tetragonal chromium nitride in I4/mmm, #139
functional: rVV10
net magnetic moment: 0.00 μB per formula unit

rhombohedral Ba3 O12 P3 Y1 in R3c, #161
functional: r²SCAN
net moment: 0.00 μB/formula unit

tetragonal B1 K1 Li2 N2 in I4/mmm, #139
functional: r²SCAN
magnetic moment: 0.00 μB/formula unit

LuCu6O8 in Fm-3m
functional: r²SCAN
net magnetic moment: 0.92 μB per formula unit

tetragonal Ce1 Cu2 Lu1 O2 S2 in P4mm, #99
functional: r²SCAN
total spin moment: 0.00 μB/formula unit

tetragonal Cl2 H1 K1 in I4/mcm, #140
functional: r2SCAN+rVV10
net moment per formula unit: 0.00 μB

monoclinic Bi2 La1 Ni1 in P2_1/m, #11
functional: r²SCAN
magnetic moment per formula unit: 0.00 μB

monoclinic La1 Na3 Se6 U2 in C2/m, #12
functional: r2SCAN+rVV10
magnetic moment: 6.0 μB/formula unit

orthorhombic In5 Nb4 Sn3 in Amm2, #38
functional: r²SCAN
total magnetic moment: 0.00 μB per formula unit

trigonal F2 Li1 Na3 O4 Sc2 in P3m1, #156
functional: BEEF-vdW
net moment per formula unit: 0.00 μB

rhombohedral Rb1 Se2 Ti1 in R-3m, #166
functional: GGA-PBE
magnetic moment per formula unit: 0.00 μB

rhombohedral Ag4 As2 K1 in R-3m, #166
functional: r2SCAN+rVV10
magnetic moment: 0.00 μB per formula unit

Ba3Ti2TaO9 in P-3m1
functional: r2SCAN+U
net magnetic moment: 1.00 μB/formula unit

cubic calcium ruthenium trioxide in Pm-3m, #221
functional: r²SCAN
remark: another spin order may be lower
total spin moment per formula unit: 2.06 μB

tetragonal Al5 Co1 W2 in P4/mmm, #123
functional: GGA-PBEsol
remark: another spin order may be lower
net magnetic moment per f.u.: 1.63 μB

orthorhombic As1 C2 Sc4 in Cmcm, #63
functional: GGA-PBEsol
remark: the magnetic order is undecided
net moment per formula unit: 0.8 μB